DFT results

Crystal & Space group & System & Method & Remark & Computed energy gap [eV] \\
\hline
scandium bismuth selenide (ScBiSe) & No. 139 & - & HSE12s & - & 0.00 \\
Bi₂O₂Se & No. 139 & +3% biaxial strain parallel to (100), zero out-of-plane strain & WC & doubtful: the gap is so narrow that the bands may be crossed or inverted & 0.11 \\
zinc cobalt fluoride (Zn₂CoF₆) & No. 15 & - & HSE06 & - & 4.51 \\
nickel carbide (Ni₂C) & No. 140 & - & PBEsol & - & 0.00 \\
Ca₂AsN₃ & No. 36 & - & HSE06 & - & 3.93 \\
intermetallic Ni₃Ag & No. 25 & - & LDA & - & 0.00 \\
YHf2Al4 & I4/mmm & - & HSE12s & - & 0.00 \\
barium zirconium arsenide (BaZrAs₂) & No. 194 & +1% biaxial strain parallel to (101̄0), zero out-of-plane strain & r2SCAN & - & 0.00 \\
cesium lead bromide (CsPbBr₃) & No. 127 & ε_biax = +2.4% in the (001) plane & PBEsol & - & 1.70 \\
Ga2S2Te & I41md & -3% uniaxial strain along [100] & r2SCAN & - & 2.39 \\
lithium thallium palladium fluoride (LiTl₂PdF₆) & No. 139 & - & HSE06 & - & 2.19 \\
NaCaPbNbO₆ & No. 216 & using the NaSrPbNbO₆ cell parameters & HSE06 & - & 3.47 \\
V(SH)S & No. 11 & - & r2SCAN+rVV10 & - & 0.81 \\
In₂AlAsSb₂ & No. 156 & ε_biax = +2% in the (0001) plane & HSE06 & - & 0.20 \\
PS₂ & No. 5 & - & r2SCAN+D3(BJ) & - & 2.05 \\
Sb₃Al₅PAs₇ & No. 6 & - & PBEsol & - & 0.00 \\